Q: What does LDA give for a free-standing 2D crystal of Cl3 In1 (constrained to the InBr$_{3}$ lattice)?
A: The valence band maximum below the vacuum level is 8.40 eV.

Q: What does r2SCAN+rVV10 give for the (110) surface of orthorhombic Bi1 Ni1 Se1 (Pmn2$_{1}$)?
A: The work function φ is 4.47 eV.

Q: What does r2SCAN + spin-orbit coupling give for electrons as charge carriers in hexagonal Bi1 Cu1 Yb1 (P6$_{3}$mc) (remark: The undoped crystal's own electrons and holes change the coefficient by 10 μV/K or more up to 10²¹ per cm³ at 300 K, up to 10²¹ at 600 K and up to 10²¹ at 900 K, and the second set's often at heavier doping and lower temperature too. Those values hang on the overlap, and on giving electrons and holes the same relaxation time. r2SCAN can close a real gap. HSE06 gives these bands no gap)?
A: The Seebeck coefficient at 900 K and a carrier concentration of 1e+18 cm⁻³ is -73 μV K⁻¹, the Seebeck coefficient at 900 K and a carrier concentration of 1e+19 cm⁻³ is -73 μV K⁻¹, the Seebeck coefficient at 900 K and a carrier concentration of 1e+20 cm⁻³ is -72 μV K⁻¹ and the Seebeck coefficient at 900 K and a carrier concentration of 1e+21 cm⁻³ is -65 μV K⁻¹.

Q: What does WC give for trigonal Ag1 Al5 Ni1 Rh1 (P3m1)?
A: The near-Fermi-level density of states (DOS, window half-width ≈ 0.2 eV) is 0.245 states/eV per atom.

Task: estimate the r²SCAN result for monoclinic Cr2 Cs3 H1 O8 (C2/c).
Answer: average Bader volume of Cs 34.8 Å³, average Bader volume of Cr 7.3 Å³, average Bader volume of O 18.2 Å³ and average Bader volume of H 1.2 Å³

Task: estimate the r²SCAN result for monoclinic As1 Cd1 Ge1 P1 (Cc).
Answer: hole effective mass at 19° from the c* axis 0.13 m0, hole effective mass along the b axis 0.43 m0 and valence-band hole effective mass at an angle of 19° to a 0.47 m0

Task: estimate the r2SCAN+rVV10 result for orthorhombic Ba1 Ce1 Cu1 S2 Se1 (Cmcm).
Answer: hull distance 16 meV atom⁻¹, cohesive energy 5.17 eV per atom and crystal density 5.21 g/cm³

Q: What does r²SCAN give for cubic O1 Pt2 Zr4 (Fd$\bar{3}$m)?
A: The Zr 4d PDOS at E$_{F}$ (states/eV/Zr atom) is 1.10, the Pt 5d PDOS at E$_{F}$ (states/eV/Pt atom) is 0.33 and the O 2p PDOS at E$_{F}$ (states/eV/O atom) is 0.068.

Q: What does r2SCAN+U shifted to the HSE06 gap give for triclinic Li1 O6 Ti1 V2 (P1)?
A: The computed absorption threshold measured from the band-gap energy is 0.10 eV, the E$_{onset}$ (direct absorption, α = 10/μm) is 2.35 eV, the 589 nm absorption coefficient due to k-conserving transitions is 0.00 per μm and the ideal solar cell efficiency η (thickness L = 0.5 μm, direct absorption) is 16.0 %.

Q: What does r²SCAN give for Ag3PdNi (P2/m) (at 8 GPa) (remark: doubtful)?
A: The lowest optical phonon frequency at Γ (imaginary shown as negative) is 25.33 cm^-1.

Q: What does r²SCAN give for Yb2O2(SO4) (C2/c)?
A: The EFG tensor eigenvalue V$_{zz}$ for S is 1.03 ×10²¹ V/m², the S-site field-gradient asymmetry parameter is 0.06, the magnitude of C$_{Q}$(S) is 1.73 MHz and the highest S NQR frequency is 0.866 MHz.

Task: estimate the r²SCAN result for orthorhombic Cu3 Pd5 (Cmmm).
Answer: plasma frequency 5.70 eV, rms electron group velocity at E$_{F}$ 4.25 ×10⁵ m/s, electrical resistivity times electron MFP 8.02 ×10⁻¹⁶ Ω m², minimum plasma energy ħω_p 5.56 eV, maximum plasma frequency 5.84 eV and figure of merit ρλ along the optimal transport axis 7.65 ×10⁻¹⁶ Ω m²

Task: estimate the MPB, on r2SCAN with the gap of HSE06 result for orthorhombic Ag1 F1 Hg1 S1 (Pmma).
Answer: minimum pitch between two waveguides at 1550 nm 1781 nm

Q: What does r2SCAN+U give for TlNi(CO3)2 (R-3)?
A: The hull distance is 64 meV atom⁻¹, the crystal density is 5.66 g/cm³ and the E$_{form}$ (SOC) is -1.326 eV per atom.

Q: What does r²SCAN give for tetragonal La1 Pd1 Sn5 (P4/mmm)?
A: The first-neighbor distance r(Pd–Sn) is 2.84 angstrom and the first-neighbor distance r(La–Sn) is 3.38 angstrom.

Task: estimate the PBEsol result for $\mathrm{Ni_{Co}}$ (16-fold site) in cubic Co5 Zr1 (F$\bar{4}$3m) (site fraction 1/20).
Answer: substitution energy -0.10 eV

Task: estimate the HSE06 result for tetragonal Ag1 Pr1 Te2 (P$\bar{4}$2$_{1}$m) (remark: 4f levels left out).
Answer: computed smallest valence-to-conduction band separation at the same k-point 1.51 eV

In experiments on ZnInGaO4 (R-3m), the band gap is 3.5 eV (single crystal).
Q: What does HSE06 give for ZnInGaO4 (Cmcm)?
A: The computed band gap is 2.74 eV.

Q: What does r²SCAN give for $\mathrm{V_{In}}^{×}$ in orthorhombic In2 La1 (Imma) (In-rich)?
A: The unrelaxed defect formation energy is 1.91 eV and the total magnetic moment change ΔM is -0.3 μB.

Q: What does r²SCAN give for tetragonal Al3 Au1 Ni2 (P4/mmm)?
A: The interband imaginary permittivity ε″ at 3 eV is 9.6 and the interband imaginary permittivity ε″ at 5 eV is 8.2.

Q: What does r2SCAN+rVV10 with HSE06 band edges give for $\mathrm{Au_{K}}$ in orthorhombic Au1 K1 Se1 (Cmcm)?
A: The emission FWHM at 300 K for hole capture in charge state -2 is 0.41 eV.

Task: estimate the PBEsol result for cubic Au5 Sr1 (F$\bar{4}$3m).
Answer: lowest optical phonon frequency at Γ (imaginary shown as negative) 39.04 cm^-1

Q: What does r2SCAN shifted to the HSE06 gap give for trigonal Ag1 F6 Pb1 Sc1 (P$\bar{3}$1c)?
A: The RI at 589 nm (polarization ⊥ c) is 1.63 and the c-axis refractive index at 589 nm is 1.61.

Q: What does r²SCAN give for the (311) surface of orthorhombic S1 Zr9 (Fddd)?
A: The work function φ is 3.52 eV.